Crystal; Space group; Case; Theory; Remark; Mean radial displacement of the defect's first coordination shell (positive outward) [Å]; max. displacement of host atoms [Å]
Au2KCs3P2; Pm, no. 6; neutral Au_K, 32-atom host supercell; DFT (r2SCAN); -; -0.022; 1.012
VZrHfS6; R3, no. 146; neutral antisite vanadium on the Hf sublattice, 36-atom host supercell; r2SCAN+D3(BJ); -; -0.109; 0.164
Ni9Sn2Sb; I4/mmm; neutral Sn vacancy, 48-atom cell; DFT (r2SCAN); -; -0.118; 0.145
BeLa3CrS7; P63; neutral S vacancy (site 3 of 3), 24-atom cell; hybrid DFT (HSE06); not the ground state; 0.608; 0.616
SnCu2MgTe4; P-42m, no. 111; neutral Va_Cu, 32-atom host supercell; DFT (r2SCAN); -; -0.059; 0.076
VNb2TaN4; P3m1, no. 156; neutral Va_Nb (site 2 of 2), 32-atom host supercell; DFT (r2SCAN); -; 0.070; 0.143
Mo8VTaSi6; C2, no. 5; neutral Va_Si (next to 8 Mo, 1 Ta and 1 V), 32-atom host supercell; DFT (r2SCAN); -; -0.037; 0.162
VNb2O6; P4_2/mnm, no. 136; neutral Va_Nb, 36-atom host supercell; DFT (r2SCAN); not the ground state; 0.229; 0.341
BaSbGaS4; P2_1/m, no. 11; neutral Va_S (site 2 of 3), 28-atom host supercell; DFT (PBEsol); -; -0.249; 0.424
Zr4GaC3; P63/mmc; neutral Zr vacancy (3-fold site), 48-atom cell; DFT (r2SCAN); -; 0.205; 0.667
InGa6AlSb8; P1; neutral Ga vacancy (site 1 of 6), 32-atom cell; DFT (r2SCAN); -; -0.340; 0.653
Al3BN2P2; P3m1, no. 156; neutral Va_P (3-fold site), 32-atom host supercell; DFT (r2SCAN); -; 0.243; 0.253